First-principles data

formula & space group & theory & CIELAB lightness L* & color coordinate a* & colour coordinate b* & C* \\
\hline
Sr$_3$Ir$_2$Ga$_9$ & Immm & r²SCAN & 77 & 1 & 3 & 3 \\
Sr$_4$Ag$_3$Bi$_8$ & P$\bar{4}$m2 & r²SCAN+rVV10 & 77 & 12 & 37 & 38 \\
BaAu$_2$Zn & R$\bar{3}$m & r²SCAN & 81 & 0.00 & 6 & 6 \\
HfNb$_3$Ga$_2$C$_2$ & P3m1 & r²SCAN & 75 & 0.00 & -2 & 2 \\